First-principles data

At the r2SCAN level, Cr₈Ta [I4/mmm] shows a ρ of 9.165 g/cc, a nearest-neighbor distance averaged over all atoms of 2.416 Å, a unit-cell parameter a of 8.654 Å, a cell length c of 2.888 Å and a mean distance d_avg of the 14 nearest atoms from the Cr site of 2.659 Å.
At the r2SCAN level, HfFe₄Au [F4̄3m] shows a R(450 nm) of 52 %, a R(550 nm) of 60 %, a R(633 nm) of 61 % and a R(650 nm) of 61 %.
According to PBEsol, Ga4AlP5 [Imm2] has an E_form of -0.44 eV/atom.
At the r2SCAN level, NbNi₅Cu₂ [I4/mmm] shows a volume of 11.5 Å³ per atom.
At the r2SCAN level, LaMoPO [P4/nmm] (remark: metallic, and in good metals electrons carry most of the heat) shows a Pugh ratio (K/G) of 2.51, a longitudinal elastic wave velocity (v_l) of 5.16 km s⁻¹, a transverse sound velocity of 2.63 km s⁻¹, a mean sound speed of 2.95 km s⁻¹, a Debye temperature T_D of 335 K and a minimal lattice thermal conductivity (k_min) of 0.84 W m-1 K-1.
According to HSE06, B1 yttrium nitride (temperature: 300) has a phonon thermal conductivity in the direction of highest conductivity at 300 K from HSE06 Boltzmann transport calculations of 21.35 W m-1 K-1, a mean phonon thermal conductivity κ_ph at 300 K for isotopically pure material (Boltzmann transport, HSE06) of 21.35 W m-1 K-1, a fraction of the scattering of heat-carrying phonons arising from four-phonon (4ph) processes in an HSE06 Boltzmann transport calculation at 300 K of 7.9 %, a phonon mean free path at 50% cumulative lattice thermal conductivity at 300 K (BTE, HSE06) of 37.1 nm, a lattice thermal conductivity along the a axis at 300 K from the Boltzmann transport equation with HSE06 of 21.35 W m-1 K-1 and a lattice contribution to the thermal conductivity along b at 300 K (Boltzmann transport, HSE06 hybrid functional) of 21.35 W m-1 K-1.
At the HISS level, GdY₃Ga₄O₁₂ [Pm] shows a computed band gap of 6.84 eV.
At the G0W0@r2SCAN level, Sr7W4O19 [C2/m] shows a G0W0 onset of fast impact ionisation for electrons of 9.67 eV, a computed G0W0 band gap used for the impact ionization rates of 4.78 eV, a hole energy at the onset of rapid impact ionization from G₀W₀ of 14.6 eV and a G_0W_0 lifetime τ_e at E − E_CBM = 15 eV of 1.36 fs.
At the HSE06 + spin-orbit coupling level, holes in Zn2(BO3)(OH) [P21] shows a 600 K Seebeck coefficient when doped to 1e+18 carriers per cubic centimeter of 789 μV K⁻¹, a 600 K Seebeck coefficient when doped to 1e+19 carriers per cubic centimeter of 591 μV K⁻¹, a 600 K Seebeck coefficient when doped to 1e+20 carriers per cubic centimeter of 392 μV K⁻¹ and a 600 K Seebeck coefficient when doped to 1e+21 carriers per cubic centimeter of 194 μV K⁻¹.
According to r2SCAN, NiPt4Au [P4/mmm] has a computed band gap of 0.00 eV.
At the r2SCAN level, VPd₆Cu₂ [C2/m] shows a magnetic moment of 0.00 μB per atom.
At the r2SCAN with HSE06 band edges level, Cr₃Ga in contact with AlGaAs₂(110) (remark: this method failed its lab check) shows an electron barrier height of 0.77 eV and a hole barrier height of 0.97 eV.
At the SevenNet-l3i5 (machine-learned potential) level, ScZrRh₂ [Fm3̄m] shows an isotropic shear modulus μ (Hill approximation) of 14.65 GPa, an E_Hill of 42.59 GPa, a C11 of 158.5 GPa, a C12 of 152.8 GPa, a C44 of 36.37 GPa and a Poisson's ratio (Voigt–Reuss–Hill average) of 0.454.
According to r2SCAN, Ca₄Pt₃Ag [Pmm2] has an electronic DOS at the Fermi energy of 0.26 per eV per atom.
According to r2SCAN, Ta₂Fe₃Sn [P6₃/mmc] has a mean ε2 over 800–2500 nm (interband only, no Drude term) of 47.
According to r2SCAN, the (103) surface of PuCo2Si2 [I4/mmm] (ending in Co over Si) has a surface energy per unit area of 1.72 J m⁻².